Simulation summary

## Zn2GaO2N [Cmc21], (010) surface, ending in Zn2GaO2N over Zn2GaO2N, from the bulk band edges
r²SCAN results
surface electron affinity: 4.55 eV

## SrCuBi [P-6m2], (11-20) surface, 9.1 Å film
r²SCAN results
surface electron affinity: 3.19 eV